First-principles data

r²SCAN+rVV10 predicts that r-BN (R3m, #160) has a cell volume (hexagonal axes, Z = 3) of 52.49 Å³.
r²SCAN+rVV10 gives chalcopyrite SnMgP2 a cell volume of 396.8 Å³, a number of atoms in the cell of 16 and a volume per atom of 24.80 Å³.